First-principles data

r2SCAN predicts that Be2SrN2 (No. 140) has an optical permittivity ε_opt of 4.66, an ε_ion of 7.24, an index of refraction (n) of 2.16, a birefringence Δn of 0.028, a reflectance in the transparent region below the gap of 0.134 and an electronic polarizability of 7.77 Å³ per formula unit.
r2SCAN gives Ag7Cd (Fm-3m) a K_0 of 100 GPa.
HSE06+SOC gives TiSc3Ag3S8 (No. 166) an a-axis Seebeck coefficient α_a (undoped, T = 900 K) of 489 μV/K and an undoped c-axis Seebeck coefficient at 900 K of 870 μV/K.
HSE06 gives TiAg4Te4 (No. 121) (-4.5% biaxial strain in the (110) plane) a theoretical electronic band gap of 1.5 eV.
r2SCAN+rVV10 predicts that C12H10Br2N2Zn (P-1) has a single-crystal elastic constant C45 of 0.3 GPa, a single-crystal elastic constant C46 of -2.1 GPa and a single-crystal elastic constant C56 of -3.0 GPa.
PBEsol predicts that Al7SiP6As2 (No. 44) (far pair) has a theoretical largest E_g near the Fermi energy of 1.150 eV and a theoretical gap between the highest occupied and lowest unoccupied levels of 0.000 eV.
r2SCAN+SOC gives electrons in SrGeTeO6 (No. 149) a highest power factor normalised by the relaxation time at 300 K of 2.9 ×10¹⁰ W/(m K² s), a highest power factor normalised by the relaxation time at 600 K of 7.8 ×10¹⁰ W/(m K² s) and a highest power factor normalised by the relaxation time at 900 K of 14 ×10¹⁰ W/(m K² s).
r2SCAN gives GaAuY (No. 194) a ρλ along the worst axis of 20.1 ×10⁻¹⁶ Ω m².
r2SCAN+rVV10 with HSE06 band edges predicts that Co(0001) on LaScO3(001) (orthorhombic perovskite structure) has a Schottky barrier Φ_n of 2.40 eV.
r2SCAN predicts that Ti2Zr2SbAs (No. 107) has a volume-normalized absorption cross section of a small nanosphere in water (400–700 nm) of 17 μm²/μm³ and a volume-normalized absorption cross section of a small nanosphere in water (700–1350 nm) of 5.5 μm²/μm³.
r2SCAN gives AlCuRhTi (No. 216) a nearest-neighbour bond length d(Rh–Al) of 2.62 angstrom, a nearest-neighbour bond length d(Ti–Cu) of 2.62 angstrom and a nearest-neighbour bond length d(Ti–Rh) of 2.62 angstrom.
r2SCAN predicts that NaGeRuO5 (No. 15) has a magnetization M of 0.0 μ_B/atom.